1. TiAgAl (space group P6₃/mmc, #194): SG4 lowest zone-centre optic mode frequency (negative when imaginary) 83.24 cm⁻¹
2. Sr₄BiAs (space group Cmcm, #63): DFT-r2SCAN lowest zone-centre optic mode frequency (negative when imaginary) -29.59 cm⁻¹
3. Sr₂Hf₃S₈ (space group C2/m, #12): DFT-r2SCAN lowest zone-centre optic mode frequency (negative when imaginary) 60.72 cm⁻¹, mean high-frequency relative permittivity 5.628, static refractive index n(0) averaged over directions 2.372
4. TiFe (space group Cmmm, #65), at the lattice parameters of MnFe: MACE-MPA-0 (machine-learned potential) lowest zone-centre optic mode frequency (negative when imaginary) 112.9 cm⁻¹
5. MgTlSb (space group P4/nmm): DFT (LDA) lowest zone-centre optic mode frequency (negative when imaginary) 40.38 cm⁻¹
6. NiCu (space group R3̄m, #166): EAM (force field) lowest zone-centre optic mode frequency (negative when imaginary) 89.40 cm⁻¹
7. Pb₅S₃Se₂ (space group R3̄m, #166), under uniaxial strain of -3% in the [0001] direction: DFT-r2SCAN lowest zone-centre optic mode frequency (negative when imaginary) 17.74 cm⁻¹
8. Ti₄W (space group R3̄m, #166): DFT-HSE06 lowest zone-centre optic mode frequency (negative when imaginary) -75.25 cm⁻¹
9. Mg₂Zn₂STe₃ (space group Pmm2, #25), under uniaxial strain of +1% in the [100] direction: DFT-PBEsol lowest zone-centre optic mode frequency (negative when imaginary) 44.54 cm⁻¹
10. ZrNi2Si2 (space group I4/mmm), on the lattice of TaNi2Si2: DFT-PBEsol lowest zone-centre optic mode frequency (negative when imaginary) 191.8 cm⁻¹
11. LaAg3In2 (space group Cmmm): PET-MAD-S 1.6 (machine-learned potential) lowest zone-centre optic mode frequency (negative when imaginary) 32.16 cm⁻¹
12. In₂Ga₂P₃Bi (space group Cmm2, #35): PET-OMAD-S (machine-learned potential) lowest zone-centre optic mode frequency (negative when imaginary) 41.93 cm⁻¹, κl,avg (300 K) 8.446 W/(m·K), Tr(κL)/3 at 300 K with zero isotopic mass variance 8.517 W/(m·K)
13. NaAl₂BiO₆ (space group R3, #146): DFT-r2SCAN lowest zone-centre optic mode frequency (negative when imaginary) 174.7 cm⁻¹
14. PtTiCuAl₃ (space group Pmm2, #25): PET-OMAD-S (machine-learned potential) lowest zone-centre optic mode frequency (negative when imaginary) 122.3 cm⁻¹
15. MgY2F8 (space group C2/m), +3% uniaxial strain along [010], other dimensions held: DFT-r2SCAN lowest zone-centre optic mode frequency (negative when imaginary) 113.9 cm⁻¹, mean high-frequency relative permittivity 2.239, static refractive index n(0) averaged over directions 1.496
16. LaZnGe (space group P6₃/mmc, #194): SevenNet-l3i5 (machine-learned potential) lowest zone-centre optic mode frequency (negative when imaginary) 23.34 cm⁻¹